Computed values

formula; symmetry; theory; S_vib at 50 K [J/(mol K)]; S_vib at 100 K [J/(mol K)]; S_vib at 200 K [J/(mol K)]; S_vib at 298 K [J/(mol K)]; S_vib at 600 K [J/(mol K)]; S_vib at 1000 K [J/(mol K)]; observed
Ca8N4Se; F-43m, no. 216; r2SCAN; 29; 98; 239; 347; 559; 722; -
Cs2GaSb2; Pnma, no. 62; r2SCAN+rVV10; 67.0; 132.0; 210.5; 258.5; 344.5; 408.0; -
ZrAl4C4; P-3m1, no. 164; r2SCAN; 2.7; 18.0; 69.3; 121.5; 247.5; 354.6; -
LiYF4; I41/a; r2SCAN; 7.2; 29.4; 83.4; 129.6; 224.4; 298.2; -
CaCu2S2; P-3m1, no. 164; r2SCAN; 19.0; 58.0; 122.5; 167.0; 251.0; 314.0; -
YBiO3; Pnma, no. 62; r2SCAN; 13.0; 39.0; 89.0; 128.0; 207.5; 269.5; -
AgAlSeS; Cc, no. 9; r2SCAN; 24.8; 55.6; 104.0; 138.0; 204.0; 254.0; -
Mg2ZnRuO6; R3, no. 146; r2SCAN; 8; 37; 110; 178; 328; 450; -
Mn3SnN antiperovskite; -; r2SCAN; 10.0; 42.0; 100.0; 142.0; 224.0; 286.0; -
Mg2InTaO6; R3, no. 146; r2SCAN; 8; 36; 108; 175; 324; 445; -
Ca2Ag3RuO6; C2/m, no. 12; r2SCAN; 40; 101; 211; 301; 487; 635; -
YNbRh2Bi2; Pmn2_1, no. 31; r2SCAN; 25.2; 80.4; 165.6; 221.4; 324.0; 399.6; -
MnAl12; Im-3; r2SCAN; 10; 64; 202; 311; 523; 685; -
Sr2Cu3O4Cl2; I4/mmm, no. 139; r2SCAN; 28; 97; 217; 306; 482; 618; -
rubidium diuranate (Rb2U2O7); P2_1/c, no. 14; r2SCAN; 44; 112; 226; 311; 483; 618; -
Sc3GaN; Pm-3m, no. 221; r2SCAN; 6.5; 31.5; 83.5; 123.5; 203.5; 265.5; -
CsRe(H3PO4)(HPO4)2; P-1; r2SCAN; 53; 125; 251; 356; 614; 845; -
double perovskite Ba2LuRuO6; -; r2SCAN; 20; 72; 169; 245; 401; 525; -
ordered InSb0.25As0.75; P-43m, no. 215; r2SCAN+rVV10; 13.6; 32.8; 61.2; 79.8; 113.8; 139.0; -
Zn3Al2Te6; R3, no. 146; r2SCAN+rVV10; 73; 178; 330; 431; 617; 757; -
CaCu5-type YFe5; -; r2SCAN; 13.8; 57.0; 134.4; 188.4; 289.2; 364.8; -
MnSc2ZrS6; R3; r2SCAN; 21; 82; 200; 287; 453; 578; -
H3PO4; P21/c; r2SCAN+rVV10; 11.2; 32.0; 69.6; 101.6; 184.0; 263.2; standard entropy 110.54 J/(mol K) (298 K)
vacancy-ordered double perovskite cesium tellurium chloride (Cs2TeCl6); -; r2SCAN+rVV10; 77.4; 176.4; 308.7; 393.3; 547.2; 661.5; -